Calculated properties

r²SCAN+U predicts that Ce6NbO12 (space group R-3) has an ω_p of 0.21 eV, an rms band velocity at the Fermi level of 0.14 ×10⁵ m/s, a ρλ of 166 ×10⁻¹⁶ Ω m², an ω_p,min of 0.20 eV, a Drude plasma energy (maximum over directions) of 0.21 eV and a ρλ along the most favorable axis of 158 ×10⁻¹⁶ Ω m².

r2SCAN meta-GGA gives Ca3LaSn2 (space group Pmc2_1) an ω_p of 1.29 eV, an rms band velocity at the Fermi level of 2.20 ×10⁵ m/s, a ρλ of 70.1 ×10⁻¹⁶ Ω m², an ω_p,min of 0.99 eV, a Drude plasma energy (maximum over directions) of 1.46 eV and a ρλ along the most favorable axis of 56.7 ×10⁻¹⁶ Ω m².

r2SCAN meta-GGA gives Rh14CuZn (space group P4/mmm) an ω_p of 4.89 eV, an rms band velocity at the Fermi level of 2.94 ×10⁵ m/s, a ρλ of 7.10 ×10⁻¹⁶ Ω m², an ω_p,min of 3.88 eV, a Drude plasma energy (maximum over directions) of 5.32 eV and a ρλ along the most favorable axis of 6.16 ×10⁻¹⁶ Ω m².

r2SCAN meta-GGA gives ZrZnIn2 (space group P4/mmm) an ω_p of 5.31 eV, an rms band velocity at the Fermi level of 9.47 ×10⁵ m/s, a ρλ of 17.2 ×10⁻¹⁶ Ω m², an ω_p,min of 5.29 eV, a Drude plasma energy (maximum over directions) of 5.31 eV and a ρλ along the most favorable axis of 17.0 ×10⁻¹⁶ Ω m².

r2SCAN meta-GGA gives La2Ni4AuSi3 (space group P-4m2) an ω_p of 4.06 eV, an rms band velocity at the Fermi level of 3.80 ×10⁵ m/s, a ρλ of 12.4 ×10⁻¹⁶ Ω m², an ω_p,min of 2.56 eV, a Drude plasma energy (maximum over directions) of 4.64 eV and a ρλ along the most favorable axis of 9.72 ×10⁻¹⁶ Ω m².

r2SCAN meta-GGA predicts that Zr (space group P6_3/mmc) has an ω_p of 4.75 eV, an rms band velocity at the Fermi level of 3.89 ×10⁵ m/s, a ρλ of 8.92 ×10⁻¹⁶ Ω m², an ω_p,min of 4.02 eV, a Drude plasma energy (maximum over directions) of 5.08 eV and a ρλ along the most favorable axis of 7.71 ×10⁻¹⁶ Ω m².

r2SCAN meta-GGA predicts that MgInSn4 (space group P2_1/c) has an ω_p of 6.44 eV, an rms band velocity at the Fermi level of 9.80 ×10⁵ m/s, a ρλ of 12.4 ×10⁻¹⁶ Ω m², an ω_p,min of 5.60 eV, a Drude plasma energy (maximum over directions) of 7.20 eV and a ρλ along the most favorable axis of 10.2 ×10⁻¹⁶ Ω m².

r²SCAN+rVV10 predicts that YAuGeTe3 (space group Cmcm) has an ω_p of 1.35 eV, an rms band velocity at the Fermi level of 4.06 ×10⁵ m/s, a ρλ of 114 ×10⁻¹⁶ Ω m², an ω_p,min of 1.12 eV, a Drude plasma energy (maximum over directions) of 1.61 eV and a ρλ along the most favorable axis of 72.7 ×10⁻¹⁶ Ω m².

r2SCAN meta-GGA gives Sc5CO5 (space group C2/m) an ω_p of 3.27 eV, an rms band velocity at the Fermi level of 5.21 ×10⁵ m/s, a ρλ of 24.4 ×10⁻¹⁶ Ω m², an ω_p,min of 2.77 eV, a Drude plasma energy (maximum over directions) of 3.83 eV and a ρλ along the most favorable axis of 18.3 ×10⁻¹⁶ Ω m².

r2SCAN meta-GGA predicts that LaCuPF (space group P4/nmm) has an ω_p of 0.64 eV, an rms band velocity at the Fermi level of 2.33 ×10⁵ m/s, a ρλ of 316 ×10⁻¹⁶ Ω m², an ω_p,min of 0.30 eV, a Drude plasma energy (maximum over directions) of 0.75 eV and a ρλ along the most favorable axis of 233 ×10⁻¹⁶ Ω m².

r2SCAN meta-GGA predicts that SmRh3Si2 (space group P6/mmm) has an ω_p of 5.02 eV, an rms band velocity at the Fermi level of 8.24 ×10⁵ m/s, a ρλ of 16.8 ×10⁻¹⁶ Ω m², an ω_p,min of 2.90 eV, a Drude plasma energy (maximum over directions) of 7.67 eV and a ρλ along the most favorable axis of 7.85 ×10⁻¹⁶ Ω m².

r2SCAN meta-GGA gives La3MgIn12 (space group P4/mmm) an ω_p of 4.57 eV, an rms band velocity at the Fermi level of 7.20 ×10⁵ m/s, a ρλ of 18.5 ×10⁻¹⁶ Ω m², an ω_p,min of 3.44 eV, a Drude plasma energy (maximum over directions) of 5.04 eV and a ρλ along the most favorable axis of 15.9 ×10⁻¹⁶ Ω m².